monoclinic Th₅Fe₁₉P₁₂ [#12] by r²SCAN -> energy above the convex hull 56 meV atom⁻¹, energy of cohesion 5.05 eV atom⁻¹, DOS at the Fermi level 0.41 per eV per atom, Sommerfeld constant without mass enhancement 34.6 mJ/(mol K²), crystallographic density D_x 8.33 g cm⁻³, energy of formation including the spin-orbit interaction -0.631 eV atom⁻¹
rhombohedral YCuAu₄Zn₂ [#166] by r²SCAN -> energy above the convex hull 63 meV atom⁻¹, energy of cohesion 3.50 eV atom⁻¹, DOS at the Fermi level 0.37 per eV per atom, Sommerfeld constant without mass enhancement 6.96 mJ/(mol K²), crystallographic density D_x 12.56 g cm⁻³, energy of formation including the spin-orbit interaction -0.429 eV atom⁻¹
tetragonal SrCuAuP [#129] by r²SCAN -> energy above the convex hull 96 meV atom⁻¹, energy of cohesion 3.82 eV atom⁻¹, DOS at the Fermi level 0.38 per eV per atom, Sommerfeld constant without mass enhancement 3.60 mJ/(mol K²), crystallographic density D_x 7.65 g cm⁻³, energy of formation including the spin-orbit interaction -0.690 eV atom⁻¹
hexagonal YIr₃Zn₂ [#191] by r²SCAN -> energy above the convex hull 126 meV atom⁻¹, energy of cohesion 5.20 eV atom⁻¹, DOS at the Fermi level 0.77 per eV per atom, Sommerfeld constant without mass enhancement 10.86 mJ/(mol K²), crystallographic density D_x 13.14 g cm⁻³, energy of formation including the spin-orbit interaction -0.468 eV atom⁻¹
ScCrPt4Ga2 [P4/mmm] by r²SCAN -> energy above the convex hull 58 meV atom⁻¹, energy of cohesion 5.30 eV atom⁻¹, DOS at the Fermi level 0.13 per eV per atom, Sommerfeld constant without mass enhancement 2.48 mJ/(mol K²), crystallographic density D_x 13.9 g cm⁻³, energy of formation including the spin-orbit interaction -0.784 eV atom⁻¹
La6IrSe5 [C2/m] by r2SCAN+rVV10 -> energy above the convex hull 0.0 meV atom⁻¹, energy of cohesion 5.91 eV atom⁻¹, DOS at the Fermi level 0.57 per eV per atom, Sommerfeld constant without mass enhancement 16.2 mJ/(mol K²), crystallographic density D_x 6.95 g cm⁻³, energy of formation including the spin-orbit interaction -2.030 eV atom⁻¹
rhombohedral TiTe₂ [#166] by r2SCAN+rVV10 -> energy above the convex hull 12 meV atom⁻¹, energy of cohesion 4.13 eV atom⁻¹, DOS at the Fermi level 0.41 per eV per atom, Sommerfeld constant without mass enhancement 2.85 mJ/(mol K²), crystallographic density D_x 5.94 g cm⁻³, energy of formation including the spin-orbit interaction -0.816 eV atom⁻¹ [experimental value: TiTe2 (P-3m1): cohesive energy 3.84 eV per atom (heats of formation), formation enthalpy -50.9 kcal/mol; TiTe2 (hexagonal, P-3m1): density 6.34 g/cm³]
orthorhombic MgCu₅Ga₇ [#44] by r²SCAN -> energy above the convex hull 62 meV atom⁻¹, energy of cohesion 3.24 eV atom⁻¹, DOS at the Fermi level 0.25 per eV per atom, Sommerfeld constant without mass enhancement 7.7 mJ/(mol K²), crystallographic density D_x 7.29 g cm⁻³
orthorhombic Ti₅V [#38] by r²SCAN -> energy above the convex hull 47 meV atom⁻¹, energy of cohesion 4.64 eV atom⁻¹, DOS at the Fermi level 0.95 per eV per atom, Sommerfeld constant without mass enhancement 13.50 mJ/(mol K²), crystallographic density D_x 4.72 g cm⁻³
monoclinic ZrPd₈Sn₂ [#12] by r²SCAN -> energy above the convex hull 68 meV atom⁻¹, energy of cohesion 4.66 eV atom⁻¹, DOS at the Fermi level 0.42 per eV per atom, Sommerfeld constant without mass enhancement 10.9 mJ/(mol K²), crystallographic density D_x 10.83 g cm⁻³, energy of formation including the spin-orbit interaction -0.564 eV atom⁻¹
orthorhombic SrNi₂P₄ [#70] by r²SCAN -> energy above the convex hull 0.0 meV atom⁻¹, energy of cohesion 4.25 eV atom⁻¹, DOS at the Fermi level 0.34 per eV per atom, Sommerfeld constant without mass enhancement 5.60 mJ/(mol K²), crystallographic density D_x 4.68 g cm⁻³
orthorhombic La₇Co₂Zn₂ [#65] by r²SCAN -> energy above the convex hull 108 meV atom⁻¹, energy of cohesion 3.68 eV atom⁻¹, DOS at the Fermi level 1.14 per eV per atom, Sommerfeld constant without mass enhancement 29.5 mJ/(mol K²), crystallographic density D_x 6.37 g cm⁻³
triclinic Ti₁₃Fe₂ [#2] by r²SCAN -> energy above the convex hull 113 meV atom⁻¹, energy of cohesion 4.63 eV atom⁻¹, DOS at the Fermi level 0.97 per eV per atom, Sommerfeld constant without mass enhancement 34.4 mJ/(mol K²), crystallographic density D_x 4.98 g cm⁻³
Ta4BP [P4/mcc] by r²SCAN -> energy above the convex hull 90 meV atom⁻¹, energy of cohesion 7.58 eV atom⁻¹, DOS at the Fermi level 0.34 per eV per atom, Sommerfeld constant without mass enhancement 4.74 mJ/(mol K²), crystallographic density D_x 14.64 g cm⁻³, energy of formation including the spin-orbit interaction -0.692 eV atom⁻¹
Ba2Ag3Zn4Al [P-4m2] by r²SCAN -> energy above the convex hull 75 meV atom⁻¹, energy of cohesion 2.42 eV atom⁻¹, DOS at the Fermi level 0.51 per eV per atom, Sommerfeld constant without mass enhancement 12.1 mJ/(mol K²), crystallographic density D_x 6.38 g cm⁻³
MgPa4O10 [I4/m] by r²SCAN -> energy above the convex hull 0.0 meV atom⁻¹, energy of cohesion 7.46 eV atom⁻¹, DOS at the Fermi level 0.40 per eV per atom, Sommerfeld constant without mass enhancement 14.2 mJ/(mol K²), crystallographic density D_x 9.53 g cm⁻³, energy of formation including the spin-orbit interaction -3.772 eV atom⁻¹